SrCuZnF7 (P21/c) / Boltzmann equation in r2SCAN+U / share of the lattice thermal conductivity that is tunnelling between modes at 300 K by the Boltzmann equation in r2SCAN+U 38.47 % / mean width of the phonons, as a share of their frequency, at 300 K by the Boltzmann equation in r2SCAN+U 4.16 %